Simulation summary

Formula, Symmetry, Case, Method, Surface IP [eV], observed
monoclinic CsAg₃Se₂, "C2/m, #12", "(010) surface, top layer CsAg₃Se₂, then CsAg₃Se₂, from the bulk band edges", HSE06, 4.6, -
C8H8Br2CoN2S2, C2/c, "(10-1) surface, ending in Br over 2 H, from the bulk band edges", HSE06, 6.9, -
Sc2S3, C2/m, "(010) surface, ending in ScS2 over Sc2S2, from the bulk band edges", HSE06, 5.9, -
tetragonal Al₂BiP, "I-42d, #122", (110) surface, r²SCAN, 5.1, -
baddeleyite (zirconium oxide), -, "(110) surface, 3.6 Å film", optB88-vdW, 6.8, -
tetragonal NaIn₇As₆Te₂, "P-4m2, #115", (001) surface, r²SCAN, 2.8, -
Ca2Ag5Bi5Ge5(OH)Se16F, P21/m, (001) surface, r2SCAN+rVV10, 2.3, -
lithium niobate-type magnesium metatitanate, -, "(11-20) surface, 10.1 Å film", HSE06, 8.0, -
monoclinic BiScTe₃, "C2/c, #15", (11-1) surface, r2SCAN+D4, 5.4, -
monoclinic MnW₂Se₂S₄, "Pc, #7", "(100) surface, top layer S, then W, S and Se, from the bulk band edges", r2SCAN+rVV10, 4.8, -
Y2LuScO6, P-6m2, "(11-20) surface, 7.2 Å film", PBEsol, 4.7, -
cubic ordered In₁.₅Ga₀.₅O₃, "Ia-3, #206", "(110) surface, top layer InO₂, then Ga₂O₂, from the bulk band edges", r²SCAN, 6.7, -
tetragonal SrAgTeF, "P4/nmm, #129", "(101) surface, top layer Sr, then AgF, from the bulk band edges", r²SCAN, 3.4, -
tetragonal Ga₂GeS, "I-42d, #122", "(101) surface, top layer a half layer of Ga, then S, Ga and Ge, from the bulk band edges", r²SCAN, 5.0, -
monoclinic Rb₃BP₂, "C2/c, #15", "(001) surface, top layer Rb, then P, from the bulk band edges", r2SCAN+rVV10, 2.3, -
orthorhombic BaCrO₄ (barium chromate(VI)), "Pnma, #62", "(001) surface, top layer O, then O and Ba, from the bulk band edges", r²SCAN, 7.7, -
BiCo2BP2O10, P21/m, "(010) surface, ending in half a plane of O over half a plane of O, P, Co, O, O, BiBO2, O, O, Co, P and 2 O, from the bulk band edges", r2SCAN+U, 9.1, -
monoclinic MgGeN₂ (magnesium germanium nitride), "P2₁/c, #14", "(010) surface, 9.8 Å film", r2SCAN-L, 5.4, -
CuMnCrO4, Imma, "(110) surface, ending in Cu over 2 O, from the bulk band edges", HSE06, 4.6, -
monoclinic SrInTaO₅, "C2/c, #15", "(10-2) surface, top layer O, then O and SrInTaO, from the bulk band edges", r²SCAN, 5.9, -
tetragonal ordered Hf₀.₇₅Zr₀.₂₅O₂, "I-42m, #121", "(112) surface, top layer 2 O, then 2 O and Hf₃Zr, from the bulk band edges", HSE06, 8.2, -
O3-NaScO₂, "R-3m, #166", (10-14) surface, r²SCAN, 5.0, -
Y6FeSi2S14, P3, "(10-10) surface, ending in half a plane of Fe over S, S, Y and S, from the bulk band edges", HSE06, 5.8, -
CdAl4As4Se, R3m, "(11-20) surface, 4.0 Å film", LDA, 5.9, -
hexagonal CsNiBr₃ (cesium nickel tribromide), "P6₃/mmc, #194", "(11-20) surface, top layer a half layer of CsNiBr, then Br, from the bulk band edges", HSE06, 6.3, -
Mg3BN3, P63cm, (11-20) surface, r²SCAN, 3.7, -
Sn5TeS4, Cmc21, (010) surface, r²SCAN, 4.1, -
triclinic KHSe₃, "P-1, #2", "(001) surface, 18.9 Å film", r²SCAN, 5.0, -
trigonal LaCu₂InO₄, "P-3m1, #164", "(11-20) surface, 3.6 Å film", r²SCAN, 4.4, -
tetragonal Ag₂AlBSe₄, "I-4, #82", "(102) surface, top layer 2 Se, then Ag₂AlBSe, from the bulk band edges", HSE06, 6.2, -
tetragonal RbCl₂, "I4/mmm, #139", "(100) surface, 9.0 Å film", HISS, 7.2, -
tetragonal CdTe (cadmium(II) telluride), "P4₂/mnm, #136", "(101) surface, 11.9 Å film", HSE12+SOC, 5.8, CdTe (F-43m): surface ionisation energy 5.72 eV